Simulation summary

Cs2LiH3 (Cmcm) / r2SCAN+SOC / r2SCAN gap with the coupling 3.44 eV